At the r²SCAN level, a neutral Cs vacancy in CsMgBr3 (P63/mmc) (30-atom cell) shows a mean outward displacement of first-shell atoms from the defect site of 0.027 Å and a max. displacement of host atoms of 0.037 Å.